According to r2SCAN+U, Ni(NO3)3 (Ima2) has a volume of 15.8 Å³ per atom. At the r2SCAN+U level, DyNi(SO4)(OH)3 (Pnma) shows a rms displacement at 298 K (O, a) of 0.095 Å, a rms displacement at 298 K (O, b) of 0.104 Å and a rms displacement at 298 K (O, c) of 0.097 Å. According to r2SCAN, a neutral Ru vacancy in LaCu3Ru4O12 (Im-3) (Ru-rich) has a unrelaxed formation energy of 3.59 eV and a change of net moment of 2 μB. According to r2SCAN+rVV10, C10H7F3N2O2S (P-1) has a volume of 10.1 Å³ per atom. At the HSE06 level, Na6ZnSn2 (C2/m) shows a calculated band gap of 0.17 eV. At the r2SCAN with HSE06 band edges level, the TaGe2–Ge(111) interface shows an electron barrier of 0.667 eV and a hole barrier of -0.0144 eV. According to r2SCAN+rVV10, the TaSi2(10−11) (C40 structure)–Pd(001) interface (remark: this method failed its lab check) has a work of separation of 4.43 J/m², a work of adhesion (at most twice the metal's surface energy) of 4.20 J/m² and a contact angle of 0 degrees. At the r2SCAN + spin-orbit coupling level, AgBiO2 (P21/m) shows a undoped Seebeck coefficient with scattering by density of states (900 K) of -796 μV/K. At the r2SCAN+rVV10 level, ZnInSbF6 (P3) shows a shear modulus of 8.3 GPa, a Young's modulus of 21.9 GPa, a Poisson ratio of 0.32, a density of 4.76 g/cm³, a hydrostatic bulk modulus of 9.7 GPa and a universal anisotropy index of 6.7. According to r2SCAN+rVV10, KCuBr2 (Cmcm) has a mean Bader basin volume (K) of 21.1 Å³, a mean Bader basin volume (Cu) of 16.0 Å³ and a mean Bader basin volume (Br) of 36.2 Å³. According to r2SCAN, Y3C4 (P4/mnc) has a states at the Fermi level per eV per atom of its element (Y 4d) of 0.29 and a states at the Fermi level per eV per atom of its element (C 2p) of 0.13. At the r2SCAN+U+rVV10 level, FeF2·2H2O (C2/m) shows a field gradient Vzz (Fe) of 19.8 ×10²¹ V/m², a field gradient's asymmetry (Fe) of 0.38, a field gradient Vzz (O) of -14.9 ×10²¹ V/m², a field gradient's asymmetry (O) of 0.63, a quadrupole coupling size (O) of 9.21 MHz and a highest NQR line (O) of 2.59 MHz. At the r2SCAN level, Sr3CaO4 (Cmmm) shows a hole Frohlich coupling of 4.51, a hole polaron binding of 285 meV, a hole polaron mass of 6.3 m_e and a mean longitudinal polar phonon of 59 meV. According to r2SCAN+rVV10 with HSE06 band edges, antisite Zn on the Be sublattice (Zn_Be) in ZnBeTe2 (Pmn21) (at the allowed chemical potentials that minimize its formation energy) has a formation energy with Fermi level at valence band top (charge 0) of 0.04 eV. According to r2SCAN, ZnMoO4 (P2/c) (at 600 K) has a lattice thermal conductivity within one 100 nm grain (a) of 2.1 W/(m K), a lattice thermal conductivity within one 100 nm grain (b) of 1.2 W/(m K) and a lattice thermal conductivity within one 100 nm grain (c) of 2.8 W/(m K). Experimentally, YOF (orthorhombic) has a refractive index of 1.76 (at 589 nm). According to r2SCAN shifted to the HSE06 gap, rhombohedral YOF has a refractive index at long wavelengths of 1.77, an electronic permittivity of 3.13, a refractive index at 589 nm of 1.79, a birefringence at long wavelengths of 0.026, a birefringence at 589 nm of 0.027 and a Abbe number of 60.